First-principles data

r²SCAN gives rhombohedral NbTa₂Ti₂C₅ (R3m, #160) an average Bader charge of Ti of 1.80 e, an average Bader charge of Ta of 2.02 e, an average Bader charge of Nb of 1.86 e and an average Bader charge of C of -1.90 e.

r²SCAN+rVV10 gives triclinic C₁₆H₁₉IO₃S (P-1, #2) an average Bader charge of C of 0.03 e, an average Bader charge of H of 0.03 e, an average Bader charge of O of -1.30 e, an average Bader charge of S of 2.63 e and an average Bader charge of I of 0.12 e.

r²SCAN+rVV10 predicts that Mg2CdZn2Se5 (Imm2) has an average Bader charge of Mg of 1.65 e, an average Bader charge of Cd of 0.80 e, an average Bader charge of Zn of 0.84 e and an average Bader charge of Se of -1.16 e.

r²SCAN+rVV10 predicts that SrMg2Bi2 (I4/mmm) has an average Bader charge of Sr of 1.47 e, an average Bader charge of Mg of 1.50 e and an average Bader charge of Bi of -2.24 e.